Calculated properties

compound & symmetry & method & remark & result & measured \\
\hline
K4BN2Cl & Pm & DFT-r2SCAN & - & density 2.03 g/cm3; energy relative to competing phases 21 meV/atom; cohesive energy 3.52 eV atom⁻¹ & - \\
glassy Ga$_{0.19}$Sb$_{0.34}$Te$_{0.47}$ & - & r²SCAN+rVV10 & a learned potential made the glass & density 5.722 g/cm3; elastic modulus 27.887 GPa; average coordination number Z 2.987; average bond length d$_{avg}$ 2.785 Å; formation energy per atom -0.099 eV atom⁻¹ & - \\
glassy Ta$_{0.51}$Si$_{0.29}$La$_{0.15}$Hf$_{0.05}$O$_{2.18}$ & - & r²SCAN+rVV10 & a learned potential made the glass & density 6.027 g/cm3; elastic modulus 78.605 GPa; average cation CN 5.441; average bond length d$_{avg}$ 2.011 Å; formation energy per atom -3.148 eV atom⁻¹ & - \\
monoclinic MgBeB$_4$C$_4$ & Cm & r²SCAN+rVV10 & - & density 2.41 g/cm3; energy relative to competing phases 38 meV/atom; cohesive energy 6.33 eV atom⁻¹ & - \\
orthorhombic Pd$_3$Tl$_2$P & Cmcm & DFT-r2SCAN & - & density 11.16 g/cm3; energy relative to competing phases 11 meV/atom; cohesive energy 3.65 eV atom⁻¹; density of states at the Fermi energy 0.43 per eV per atom & - \\
Ba(BF4)2 & Pnn2 & DFT-r2SCAN & - & density 2.70 g/cm3; cohesive energy 5.39 eV atom⁻¹ & - \\
tetragonal Ni$_3$Pt$_4$Al & I4/mmm & DFT-r2SCAN & - & density 15.29 g/cm3; energy relative to competing phases 6 meV/atom; cohesive energy 5.45 eV atom⁻¹; density of states at the Fermi energy 0.79 per eV per atom & - \\
monoclinic Ag$_2$TiInO$_4$ & C2/m & DFT-PBEsol & not the ground state & density 6.819 g/cm3; mean nearest-neighbour (NN) spacing 2.076 Å; unit cell dimension a 5.438 Å; length of lattice vector b 3.131 Å; c-axis lattice parameter 12.65 Å; β (conventional cell) 90.06 degrees & - \\
orthorhombic CaNi$_2$(O$_2$)(PO$_4$)$_2$ & Fddd & r²SCAN+U & - & density 3.85 g/cm3 & - \\
amorphous Si62B31Al7 oxide & - & r²SCAN+rVV10 & a learned potential made the glass & density 2.17 g/cm3 & - \\
trigonal NaAsTeO$_6$ & P321 & r²SCAN+rVV10 & - & density 5.42 g/cm3; energy relative to competing phases 69 meV/atom; cohesive energy 4.02 eV atom⁻¹ & - \\
In15RhGe16Te48 & P312 & r²SCAN+rVV10 & - & density 5.98 g/cm3; energy relative to competing phases 4 meV/atom; cohesive energy 3.15 eV atom⁻¹ & - \\
amorphous Fe68Si16Zr16 & - & DFT-r2SCAN & a learned potential made the glass & density 6.97 g/cm3 & - \\
huntite (CaMg$_3$(CO$_3$)$_4$) & - & r²SCAN+rVV10 & - & density 2.92 g/cm3; energy relative to competing phases 6 meV/atom; cohesive energy 5.94 eV atom⁻¹ & density 2.88 g/cm³ (huntite, X-ray) \\
glassy In$_{0.59}$Ga$_{0.22}$Al$_{0.19}$O$_{1.5}$ & - & r²SCAN+rVV10 & a learned potential made the glass & density 5.88 g/cm3 & - \\
melt-quenched amorphous Co$_{0.74}$Zr$_{0.19}$Mo$_{0.07}$ & - & DFT-r2SCAN & a learned potential made the glass & density 8.44 g/cm3 & - \\
hexagonal BiF$_3$ & P6$_3$/mmc & DFT-r2SCAN & - & density 8.57 g/cm3 & BiF3 (phase not stated): density 8.3 g/cm³ \\
BaGaTaO5 & C2/c & DFT-r2SCAN & elastically unstable & density 6.72 g/cm3 & - \\
monoclinic Cd$_2$TlAlCl$_4$ & Cm & DFT-r2SCAN & - & density 4.147 g/cm3; mean nearest-neighbour (NN) spacing 2.471 Å; unit cell dimension a 5.857 Å; length of lattice vector b 12.57 Å; c-axis lattice parameter 6.535 Å; β (conventional cell) 95.54 degrees & - \\
orthorhombic FeTi$_3$Nb$_2$O$_{12}$ & Cmmm & r²SCAN+U & - & density 4.85 g/cm3; energy relative to competing phases 34 meV/atom & - \\
trigonal PbCdSnSe$_3$ & P3m1 & DFT-r2SCAN & - & density 7.044 g/cm3; mean nearest-neighbour (NN) spacing 2.948 Å; unit cell dimension a 4.224 Å; c-axis lattice parameter 10.30 Å; mean distance between the selenium site and the 6 closest atoms 2.985 Å & - \\
glassy Hf$_{0.4}$Y$_{0.28}$Ta$_{0.27}$La$_{0.05}$O$_{1.97}$ & - & r²SCAN+rVV10 & a learned potential made the glass & density 7.90 g/cm3 & - \\
Mn3Pd7 & C2/m & DFT-r2SCAN & - & density 10.15 g/cm3; energy relative to competing phases 8 meV/atom; cohesive energy 4.25 eV atom⁻¹; density of states at the Fermi energy 0.52 per eV per atom & - \\
Ag4ScF7 & C2/m & DFT-r2SCAN & elastically unstable & density 5.67 g/cm3 & - \\
tetragonal Rb$_2$CdSiTe$_4$ & I$\bar{4}$2m & r²SCAN+rVV10 & - & density 4.94 g/cm3; energy relative to competing phases -24 meV/atom; cohesive energy 2.98 eV atom⁻¹ & - \\
orthorhombic Ca$_5$P$_3$ & Cmcm & r²SCAN+rVV10 & - & density 1.85 g/cm3; energy relative to competing phases 145 meV/atom; cohesive energy 3.86 eV atom⁻¹; density of states at the Fermi energy 0.18 per eV per atom & - \\
glassy aluminum boron zirconium oxynitride (B/(Al+B+Zr) = 0.21, Zr/(Al+B+Zr) = 0.15, N/(N+O) = 0.14) & - & r²SCAN+rVV10 & a learned potential made the glass & density 3.415 g/cm3; elastic modulus 135.183 GPa; average cation CN 4.459; average bond length d$_{avg}$ 1.828 Å; formation energy per atom -2.846 eV atom⁻¹ & - \\
Rh3InPbS2 & R-3m & r²SCAN+rVV10 & - & density 9.07 g/cm3; energy relative to competing phases -31 meV/atom; cohesive energy 4.74 eV atom⁻¹; density of states at the Fermi energy 0.03 per eV per atom & - \\
Sr2BeSi & P63/mmc & r²SCAN+rVV10 & - & density 2.98 g/cm3; energy relative to competing phases 95 meV/atom; cohesive energy 3.42 eV atom⁻¹; density of states at the Fermi energy 0.32 per eV per atom & - \\
glassy Sn$_{0.47}$In$_{0.4}$Ga$_{0.13}$O$_x$ & - & r²SCAN+rVV10 & a learned potential made the glass & density 6.59 g/cm3 & - \\
rhombohedral Ag$_4$ZnGa$_3$O$_8$ & R$\bar{3}$m & DFT-r2SCAN & - & density 7.21 g/cm3; energy relative to competing phases 23 meV/atom; cohesive energy 4.03 eV atom⁻¹; density of states at the Fermi energy 0.33 per eV per atom & - \\
triclinic Fe$_9$Sn & P$\bar{1}$ & DFT-r2SCAN & - & density 8.22 g/cm3; energy relative to competing phases 22 meV/atom; cohesive energy 4.50 eV atom⁻¹; density of states at the Fermi energy 0.52 per eV per atom & - \\